formula, space group, method, unit-cell volume [Å³], number of formula units Z
NbSeS, "P-6m2, #187", GFN1-xTB (tight binding), 203.8, 4